Calculated properties

Cr3 Ge1 N1 in P-42_1m; r²SCAN; net magnetization: 0.00 Bohr magnetons per atom
Cr2 W3 in P4/mmm; PET-OMat-S (machine-learned potential); lowest q = 0 optical phonon frequency ν_opt (minus sign if imaginary): 54.93 cm-1
Cd1 Mn3 N1 in Pm-3m, same cell size and shape as Mn3ZnN; r²SCAN; lowest q = 0 optical phonon frequency ν_opt (minus sign if imaginary): 172.0 cm-1
Ba3 N1 Sn1 in Pm-3m; r²SCAN+rVV10; N 2p electron count per atom (filled states): 4.7; centre of gravity of the occupied N 2p states with respect to the Fermi energy: -1.07 eV
Ruddlesden-Popper Sr2TiO4; r²SCAN+rVV10 (remark: the highest of several in any direction); LO phonon frequency at Γ: 742 cm-1
B5 Gd1 Mg1 O10 in P2_1/c; r²SCAN; Mg quadrupolar coupling constant CQ (absolute value): 8.14 MHz; highest ν_NQR(Mg): 2.38 MHz
Bi2 Mg1 O6 Ti1 in R3; r²SCAN; mass density: 7.72 g cm⁻³; decomposition energy ΔEd (compound minus competing phases): 14 meV atom⁻¹; cohesive energy (E_coh): 5.05 eV atom⁻¹
Co1 Ni5 in P4/mmm; r²SCAN; net magnetization: 0.91 Bohr magnetons per atom
CsNa3Li12Ge4O16 in I4/m, holes; HSE06 with spin–orbit coupling; (PF/τ)_max (300 K): 8.0 ×10¹⁰ W/(m K² s); (PF/τ)_max (600 K): 10 ×10¹⁰ W/(m K² s); (PF/τ)_max (900 K): 12 ×10¹⁰ W/(m K² s)
Ga3 Sr1 Zn2 in P6/mmm; r²SCAN; Zn 3d electron count per atom (filled states): 9.9; centre of gravity of the occupied Zn 3d states with respect to the Fermi energy: -7.98 eV; Ga 4s electron count per atom (filled states): 1.4; centre of gravity of the occupied Ga 4s states with respect to the Fermi energy: -6.34 eV; Ga 4p electron count per atom (filled states): 2.8; centre of gravity of the occupied Ga 4p states with respect to the Fermi energy: -3.45 eV
Cu1 O6 Sc3 in P-1, (010) biaxial strain, ε∥ = +3%, ε⊥ = 0; GGA-PBEsol; lowest q = 0 optical phonon frequency ν_opt (minus sign if imaginary): 144.9 cm-1
InGa3Sb4 in Pmm2; r²SCAN (remark: without LO-TO splitting); highest phonon wavenumber at q = 0 (without LO–TO splitting): 219 cm-1
Mg2InGa8 in P4/mmm; r²SCAN; G: 13.9 GPa; elastic modulus (E): 38.5 GPa; Poisson's ratio σ: 0.38; mass density: 5.67 g cm⁻³; B: 54.4 GPa; AU: 1.8
Cl1 Pr1 Te1 in P4/nmm; HSE (remark: 4f levels left out); computed smallest valence-to-conduction band separation at the same k-point: 1.01 eV; computed E_gap with SO coupling: 0.71 eV; computed SOC-corrected minimum direct gap: 0.71 eV
Au1 C2 Ge1 Hf4 in P-6m2; PET-OMat-S (machine-learned potential); lowest q = 0 optical phonon frequency ν_opt (minus sign if imaginary): 48.79 cm-1
BiInO3 (010) [Pna2_1] deposited on CdS (110) [F-43m]; r²SCAN+rVV10; interfacial work of separation: 1.15 J m-2; d_min (film–substrate): 2.20 angstrom; interface dipole potential step ΔV: -1.08 eV